Simulation summary

Q: What does r2SCAN give for tetragonal Nb₂NiPd intermetallic [P4/mmm, tetragonal]?
A: The energy above the convex hull is 62 meV/atom, the cohesive energy per atom is 5.63 eV/atom, the density of states at the Fermi level is 0.91 per eV per atom, the γ_band is 8.56 mJ/(mol K²) and the ρ is 9.67 g/cc.

Q: What does PBEsol+DMFT give for InPd4BiSb2 [P1]?
A: The Sommerfeld parameter γ is 6.248 mJ/(mol K²).

Q: What does r2SCAN give for tetragonal Zr₄FePt intermetallic [P4/mcc, tetragonal]?
A: The energy above the convex hull is 68 meV/atom, the cohesive energy per atom is 5.92 eV/atom, the density of states at the Fermi level is 1.27 per eV per atom, the γ_band is 17.88 mJ/(mol K²), the ρ is 8.63 g/cc and the spin-orbit-corrected formation energy per atom is -0.404 eV/atom.

Q: What does PBEsol+DMFT give for cubic ScTiMn₄ intermetallic [F4̄3m, cubic] (ε_biax = -2% in the (111) plane)?
A: The Sommerfeld parameter γ is 36.924 mJ/(mol K²).